{"compound": "V2RhPd3", "space_group": "Pmm2", "method": "r2SCAN meta-GGA", "bulk modulus B [GPa]": 192}
{"compound": "AgMgF6", "space_group": "P-31c, no. 163", "method": "r2SCAN meta-GGA", "C11 [GPa]": 65.5, "C12 [GPa]": 26.1, "C13 [GPa]": 35.6, "C33 [GPa]": 93.3, "C44 [GPa]": 41.1, "C15 [GPa]": -1.3}
{"compound": "SrCaCuF6", "space_group": "C2/c, no. 15", "method": "r²SCAN+U", "volume magnetization μ_0M [T]": 0.084}
{"compound": "Ni4Sn3Sb", "space_group": "Pmm2, no. 25", "system": "(011) surface plane, outermost layer Sn, subsurface 2 Ni, Sn and Sn", "method": "r2SCAN meta-GGA", "work function φ [eV]": 4.53}
{"compound": "Sr2Zn2O2SeS", "space_group": "P3m1, no. 156", "system": "at 300 kelvin", "method": "r2SCAN meta-GGA", "κ_L [W/(m·K)]": 4.5, "isotope-pure lattice thermal conductivity (LTC) [W/(m·K)]": 4.6, "lattice thermal conductivity at a grain size of 100 nm [W/(m·K)]": 3.2, "lattice contribution to the thermal diffusivity [mm²/s]": 2.4, "C_V [MJ/(m³ K)]": 1.86, "heat-capacity-weighted anharmonic phonon linewidth as a percentage of frequency": 1.8}
{"compound": "Cd4SnSe5", "space_group": "I4/mmm", "method": "DFT (PBEsol)", "lowest ω_opt(Γ) (< 0 if imaginary) [cm^-1]": 32.56}
{"compound": "Be2PoTe", "space_group": "I-42d", "method": "HSE06+D3", "calculated min. direct gap [eV]": 2.23, "calculated band gap including spin-orbit coupling [eV]": 1.61, "calculated density [g/cm3]": 6.58}
{"compound": "Li6Hg3In", "space_group": "P2_1/m, no. 11", "method": "r2SCAN meta-GGA", "atomic volume [Å³ per atom]": 17.8}
{"compound": "BaUZrO6", "space_group": "P-31c, no. 163", "method": "HSE06 hybrid DFT", "calculated min. direct gap [eV]": 4.13, "calculated band gap including spin-orbit coupling [eV]": 3.76, "calculated smallest same-k valence-to-conduction gap with SOC [eV]": 3.78}
{"compound": "D019 Ti3In", "space_group": "P6_3/mmc, no. 194", "system": "uniaxially strained by -1% along [1-100]", "method": "r2SCAN meta-GGA", "average transverse strain [%]": 0.317}
{"compound": "Na2In2B2P4O16(OH)2", "space_group": "P2_1/c, no. 14", "method": "HSE06 hybrid DFT", "calculated min. direct gap [eV]": 6.39, "calculated band gap including spin-orbit coupling [eV]": 6.39}
{"compound": "HfInBi2", "space_group": "R-3m, no. 166", "method": "r²SCAN+rVV10", "real part of the dielectric function at 633 nm": -6.8, "imaginary permittivity ε″ at 633 nm": 29}